Calculated properties

r²SCAN+D3(BJ) run on GaIY [P-3m1] finished: volume of the conventional unit cell = 171.8 Å³, number of atoms in the cell = 6